DFT results

Formula	Symmetry	System	Method	Result
A15 trimolybdenum silicide	#223	inner-shell 2p electrons of Si atoms, reference: silicon, in space group 227	DFT (r2SCAN)	Fermi-level-referenced binding energy (BE) 99.54 eV; XPS chemical shift 0.75 eV; initial-state component of the XPS chemical shift 0.88 eV; relaxation contribution to the binding energy shift -0.13 eV
D023 MnPd3	I4/mmm	Pd 3d core level, reference: palladium, in space group 225	DFT (r2SCAN)	Fermi-level-referenced binding energy (BE) 335.49 eV; XPS chemical shift 0.41 eV; initial-state component of the XPS chemical shift 0.03 eV; relaxation contribution to the binding energy shift 0.38 eV
Nb₃S₄	#176	inner-shell 3d electrons of Nb atoms, reference: niobium, in space group 229	DFT (r2SCAN)	Fermi-level-referenced binding energy (BE) 203.37 eV; XPS chemical shift 1.07 eV; initial-state component of the XPS chemical shift 1.11 eV; relaxation contribution to the binding energy shift -0.04 eV
L12 TiPd3	Pm-3m	Pd 3d core level, reference: palladium, in space group 225	DFT (r2SCAN)	Fermi-level-referenced binding energy (BE) 336.77 eV; XPS chemical shift 1.69 eV; initial-state component of the XPS chemical shift 1.16 eV; relaxation contribution to the binding energy shift 0.52 eV
1T-vanadium diselenide	#164	inner-shell 3d electrons of Se atoms, reference: 2H-NbSe2, in space group 194	DFT (r2SCAN)	Fermi-level-referenced binding energy (BE) 53.27 eV; XPS chemical shift 0.17 eV; initial-state component of the XPS chemical shift 0.36 eV; relaxation contribution to the binding energy shift -0.19 eV
orthorhombic CaVO3	Pnma	O 1s core level, reference: IrO2, in space group 136	DFT (r2SCAN)	Fermi-level-referenced binding energy (BE) 528.93 eV; XPS chemical shift -1.07 eV; initial-state component of the XPS chemical shift -1.52 eV; relaxation contribution to the binding energy shift 0.45 eV
Ta2CN	P4/mmm	Ta 4f core level, reference: tantalum, in space group 229	DFT (r2SCAN)	Fermi-level-referenced binding energy (BE) 23.89 eV; XPS chemical shift 2.29 eV; initial-state component of the XPS chemical shift 2.25 eV; relaxation contribution to the binding energy shift 0.04 eV
chalcopyrite copper indium diselenide	#122	inner-shell 3d electrons of In atoms, reference: indium, in space group 139	DFT (r2SCAN)	Fermi-level-referenced binding energy (BE) 444.64 eV; XPS chemical shift 0.74 eV; initial-state component of the XPS chemical shift 0.32 eV; relaxation contribution to the binding energy shift 0.42 eV
Nb₃Se₅	#1	inner-shell 3d electrons of Nb atoms, reference: niobium, in space group 229	DFT (r2SCAN)	Fermi-level-referenced binding energy (BE) 203.96 eV; XPS chemical shift 1.66 eV; initial-state component of the XPS chemical shift 1.72 eV; relaxation contribution to the binding energy shift -0.06 eV
RbAuUSe3	Cmcm	U 4f core level, reference: uranium, in space group 63	DFT (r2SCAN)	Fermi-level-referenced binding energy (BE) 375.42 eV; XPS chemical shift -1.98 eV; initial-state component of the XPS chemical shift -0.96 eV; relaxation contribution to the binding energy shift -1.03 eV
hexagonal tantalum disilicide	-	inner-shell 4f electrons of Ta atoms, reference: tantalum, in space group 229	DFT (r2SCAN)	Fermi-level-referenced binding energy (BE) 22.42 eV; XPS chemical shift 0.82 eV; initial-state component of the XPS chemical shift 0.68 eV; relaxation contribution to the binding energy shift 0.14 eV
beta1-trinickel silicide	-	inner-shell 2p electrons of Si atoms, reference: silicon, in space group 227	DFT (r2SCAN)	Fermi-level-referenced binding energy (BE) 99.65 eV; XPS chemical shift 0.86 eV; initial-state component of the XPS chemical shift 0.98 eV; relaxation contribution to the binding energy shift -0.12 eV
rock salt zirconium nitride	-	inner-shell 3d5/2 electrons of Zr atoms	hybrid DFT (HSE06)	Fermi-level-referenced binding energy (BE) 178.88 eV
full-Heusler Co₂FeSi	-	inner-shell 2p electrons of Fe atoms, reference: LaFePO, in space group 129	DFT (r2SCAN)	Fermi-level-referenced binding energy (BE) 707.87 eV; XPS chemical shift 1.07 eV; initial-state component of the XPS chemical shift 1.39 eV; relaxation contribution to the binding energy shift -0.32 eV
Zr₂AsPS₂	#44	inner-shell 3d electrons of As atoms, reference: arsenic, in space group 166	DFT (r2SCAN)	Fermi-level-referenced binding energy (BE) 40.16 eV; XPS chemical shift -1.54 eV; initial-state component of the XPS chemical shift -1.50 eV; relaxation contribution to the binding energy shift -0.04 eV
LaPt	#63	inner-shell 4f7/2 electrons of Pt atoms	hybrid DFT (HSE06)	Fermi-level-referenced binding energy (BE) 70.46 eV